Calculated properties

Calculations on PtAu2Zn3 (#123) with HSE yield a volume of the unit cell of 92.34 Å³, a number of formula units Z of 1 and a volume per atom of 15.39 Å³.
With r²SCAN, we obtain for Ba2YAs3 (C2/m) a volume of the unit cell (Z = 4) of 781.7 Å³.
Calculations on InGa2Al3Sb6 (#146) with GGA-PBEsol yield a unit cell volume (hexagonal axes, 36 atoms) of 1074 Å³.
Calculations on LaLuAl2O6 (P-3m1) with MACE-MPA-0 (machine-learned potential) yield a unit cell volume of 124.8 Å³, a number of atoms in the cell of 10 and a volume per atom of 12.48 Å³.